DFT results

We ran GGA-PBEsol on Sr3CaMg2Se6 (space group C2) and found that its cell volume (24 atoms) is 621.7 Å³.

We ran HSE on tetragonal Au4Ag3 (space group I4/mmm) and found that its cell volume is 246.5 Å³ and its number of atoms in the cell is 14.

When hexagonal Cu5Al3 (space group P-6m2) is calculated with SevenNet-l3i5 (machine-learned potential), the cell volume (Z = 1) is 109.4 Å³.

When cubic RbW2O6 (space group Fm-3m) is calculated with PET-OMAD-S (machine-learned potential), the cell volume (Z = 4) is 469.0 Å³.

We ran DFT-LDA on cubic CoCu (space group Pm-3m) and found that its cell volume (Z = 1) is 21.08 Å³.

We ran PBE+D3(BJ) on monoclinic indium monotelluride (InTe) (space group C2/m) and found that its cell volume is 243.6 Å³ and its number of atoms in the cell is 8.

We ran GGA-PBEsol on tetragonal lutetium arsenate (LuAsO4) (space group I41/amd) and found that its cell volume is 304.0 Å³ and its number of atoms in the cell is 24.

We ran vdW-DF-cx on ZnS (space group P63/mmc) and found that its cell volume (Z = 2) is 64.75 Å³ and its volume per atom is 16.19 Å³.

We ran SevenNet-0 (machine-learned potential) on MgZnSe2 (space group P-4m2) and found that its cell volume (4 atoms) is 101.2 Å³.

We ran GGA-PBEsol on orthorhombic Hf2TaSi2Ge (space group Cmmm) and found that its cell volume (Z = 2) is 201.4 Å³ and its volume per atom is 16.78 Å³.

We ran r²SCAN+rVV10 on Zn(O2)Cl2 (space group P-1) and found that its cell volume (5 atoms) is 97.00 Å³.

When rhombohedral Ga2PAs (space group R-3m) is calculated with GGA-PBEsol, the cell volume (hexagonal axes) is 517.6 Å³ and the number of formula units Z is 6.

We ran r²SCAN on orthorhombic LiGeNO (space group Pmmn) and found that its cell volume (Z = 2) is 69.25 Å³.

When hexagonal ZrWSi (space group P-62m) is calculated with PET-OMat-S (machine-learned potential), the cell volume (9 atoms) is 152.2 Å³.

We ran PBE+D3(BJ) on hexagonal caesium selenide (Cs2Se) (space group P63/mmc) and found that its cell volume is 242.2 Å³ and its number of formula units Z is 2.

We ran DFT-LDA on cubic SnOS (space group P213) and found that its cell volume (Z = 4) is 183.7 Å³.